PET-OMAD-S (machine-learned potential) run on B2 MoTa finished: volume of the unit cell (Z = 1) = 32.62 Å³, volume per atom = 16.31 Å³
r²SCAN run on Mo3Ru2Ni in P-6m2 finished: cell volume V = 84.58 Å³, number of formula units Z = 1
r²SCAN run on Zn₅MgO₆ in P31m, no. 157 finished: volume of the unit cell = 141.7 Å³, number of atoms in the cell = 12
r²SCAN run on InTeO₃Br in Pmn2₁, no. 31 finished: volume of the unit cell (12 atoms) = 263.5 Å³, volume per atom = 21.96 Å³
PBEsol+D3(BJ) run on hcp Zn in P63/mmc finished: conventional cell volume = 26.77 Å³, number of atoms in the cell = 2
PBE0 run on Al5As3P2 in R3m finished: unit cell volume (hexagonal axes) = 657.2 Å³, number of formula units Z = 3
PET-MAD-S 1.6 (machine-learned potential) run on TiW3 in P2/m finished: unit cell volume = 63.89 Å³, number of atoms in the cell = 4, volume per atom = 15.97 Å³
r2SCAN+U run on ZrCu₃Cs₂F₁₂ in P2₁/m, no. 11 finished: unit cell volume (36 atoms) = 566.6 Å³, volume per atom = 15.74 Å³
r²SCAN run on Al₂ZnB₂ON₄ in C2/m, no. 12 finished: conventional cell volume (Z = 2) = 177.0 Å³, volume per atom = 8.850 Å³
HSE06 run on Ta₂ZrO₆ in P2₁/c, no. 14 finished: volume of the unit cell (Z = 4) = 433.1 Å³
PET-MAD-S 1.6 (machine-learned potential) run on V₂Se₅ in I4/mmm, no. 139 finished: conventional cell volume = 476.5 Å³, number of atoms in the cell = 14
PET-OMat-S (machine-learned potential) run on C14 TiCr2 in P63/mmc finished: unit-cell volume (Z = 4) = 160.7 Å³